DFT results

[optB86b-vdW] bismuth sulfochloride (BiSCl) (space group P21/m): total magnetic moment per formula unit = 0.00 μB
[r2SCAN+D3] cubic perovskite TlMnCl3 (space group Pm-3m) (remark: D3 may have made this false; in its own antiferromagnetic order): net magnetic moment per f.u. = 0.00 μ_B
[PBEsol] CaInSn2 (space group P4/mmm): magnetic moment per formula unit = 0.00 μB
[r2SCAN+SOC] Ni2Au (space group I4/mmm) (remark: another spin order may be lower): magnetic moment = 1.34 μB/formula unit
[LDA] Fe3CoPtNi (space group P3m1) (remark: another spin order may be lower): net magnetic moment = 9.05 μB per formula unit
[r2SCAN+rVV10] KTl8InS6 (space group I4/m): magnetic moment = 0.00 μB/formula unit
[r2SCAN] Sc3Co7Ga2 (space group R-3m): net magnetic moment = 0.00 μB/formula unit
[PBEsol+SOC] BaPrAlO4 (space group Cmcm) (remark: another spin order may be lower): total magnetic moment per formula unit = 1.96 μB
[r2SCAN] BaV4C4 (space group Cmmm): magnetic moment = 0.00 μB/formula unit
[r2SCAN+rVV10] HgZnSiSe4 (space group I-4): total magnetic moment per formula unit = 0.00 μB
[r2SCAN] Zr3Co2Zn9 (space group Immm): total magnetic moment = 2.1 μB/formula unit
[AM05] Fe5Rh4Co (space group P4/m) (remark: another spin order may be lower): total spin moment = 21.28 μB per formula unit
[HSE06] FeRh2In (space group Fm-3m): magnetic moment = 5.0 μB/formula unit
[PBE] Cu2FeS6 (space group Pnnm): total magnetic moment per formula unit = 0.00 μB
[r2SCAN] HfTa (space group P4/nmm): magnetic moment per formula unit = 0.00 μB
[r2SCAN] W3Ni (space group Cmmm): total moment μ_tot = 0.00 μB per formula unit